compound, symmetry, functional, result
KLaHf2O6, P4/mmm, r2SCAN, cell volume (Z = 1) 137.0 Å³
W2Ru2CoPdSi6, Fmm2, PBEsol, cell volume 727.8 Å³; number of formula units Z 4
ZnLaLuSiO6, R3, optB86b-vdW, "cell volume (hexagonal axes, Z = 3) 329.6 Å³"
K2Ag2Cd2SeS3, P1, optB88-vdW, cell volume 262.1 Å³; number of formula units Z 1; volume per atom 26.21 Å³
ZnAl2SnO5, Cm, r2SCAN+rVV10, cell volume 1611 Å³; number of formula units Z 16
SnSe7, P-3m1, r2SCAN+rVV10, cell volume 595.9 Å³; number of formula units Z 3
Rh4PdPt3, C2/m, r2SCAN, cell volume 231.2 Å³; number of formula units Z 2
LaTaCo, P4/nmm, r2SCAN, cell volume (Z = 2) 125.6 Å³; volume per atom 20.94 Å³
K3SeH, Pm-3m, r2SCAN, cell volume 135.7 Å³; number of atoms in the cell 5; volume per atom 27.15 Å³
Ca2PtAu3, R-3m, HSE06, "cell volume (hexagonal axes, Z = 3) 371.1 Å³"
AlBi2FeO6, C2/m, PBEsol, cell volume (Z = 2) 220.1 Å³
C6H4Se4, P21/c, rVV10, cell volume 860.3 Å³; number of formula units Z 4; volume per atom 15.36 Å³